| crystal | symmetry | method | result |
|---|---|---|---|
| ScTi3 | Cmcm, #63 | r2SCAN | elastic tensor component C11 168 GPa; elastic tensor component C12 62.3 GPa; elastic tensor component C13 60.0 GPa; elastic tensor component C22 173 GPa; elastic tensor component C23 57.2 GPa; elastic tensor component C33 169 GPa |
| Dy3CuSnS7 | P63, #173 | r2SCAN | elastic tensor component C11 118 GPa; elastic tensor component C12 42.5 GPa; elastic tensor component C13 49.4 GPa; elastic tensor component C33 81.0 GPa; elastic tensor component C44 32.1 GPa |